Fe2VAl (space group Fm-3m) was studied in r2SCAN, where its electron effective mass equals 0.42 m0.
ZnGa2Se3Te (space group #1) was studied in PBEsol, where its electron effective mass equals 0.12 m0.
Mg2AgAlS4 (space group #121) was studied in PBEsol, where its electron effective mass equals 0.23 m0.
Within LDA, C2H4N2Te2 (space group #14) is found to have an electron effective mass of 1.05 m0.
Ba3SnNb2O9 (space group #164) was studied in r2SCAN, where its electron effective mass equals 2.50 m0.
Within HSE06, NaLa2TlSe3S (space group #6) (remark: doubtful) is found to have an electron effective mass of 0.66 m0.
Within r2SCAN, YTa3O9 (space group #62) is found to have an electron effective mass of 1.40 m0.
Cs3Br2Cl (space group #63) was studied in PBEsol, where its electron effective mass equals 0.38 m0.